First-principles data

| crystal | space group | theory | remark | magnetic moment [μB per formula unit] |
|---|---|---|---|---|
| Pd4CoIr7 | C2 | rev-vdW-DF2 | another spin order may be lower | 2.51 |
| Nb₂CoNi₃Si₄ | #21 | rMS-RPBEl | another spin order may be lower | 1.25 |
| La2CrB10 | Pbam | DFT-r2SCAN | - | 0.00 |
| YMn₃AlGa₃O₁₂ | #148 | DFT-HSE06 | not the ground state | 12.0 |
| ZnMnSSe | R3m | AM05 | not the ground state | 4.98 |
| Mn₂GeBr₆ | #12 | rVV10 | another spin order may be lower | 10.00 |
| PdTa₂S₆ | #12 | DFT-PBE | - | 0.00 |
| LaCo | #166 | r²SCAN+rVV10 | - | 2.0 |